First-principles data

Compound  Space group  Method  Remark  Result
ClIIn<sub>8</sub>La<sub>6</sub>  No. 87  GGA-PBEsol  -  volume of the unit cell 886.3 Å³; number of atoms in the cell 32
MoN<sub>4</sub>Na<sub>2</sub>Sn  No. 82  r²SCAN-L  -  volume of the unit cell 246.9 Å³; number of atoms in the cell 16
CdTl  No. 123  GGA-PBEsol  -  volume of the unit cell (Z = 1) 50.33 Å³
Hf<sub>2</sub>NiSi<sub>4</sub>Ti  No. 6  GGA-PBEsol  -  volume of the unit cell (8 atoms) 123.5 Å³
SSbZr<sub>2</sub>  No. 160  HSE12s+SOC  -  volume of the unit cell (hexagonal axes) 246.2 Å³; number of formula units Z 3; volume per atom 20.51 Å³
BiHf<sub>23</sub>O<sub>48</sub>  No. 8  r²SCAN  -  volume of the unit cell (288 atoms) 3231 Å³; volume per atom 11.22 Å³
Fe<sub>3</sub>O<sub>24</sub>P<sub>6</sub>Sb<sub>2</sub>Ti  No. 1  r²SCAN+U  -  volume of the unit cell (36 atoms) 475.2 Å³
Cl<sub>4</sub>Cs<sub>2</sub>Mn  No. 139  HISS  not the ground state  volume of the unit cell 449.7 Å³; number of atoms in the cell 14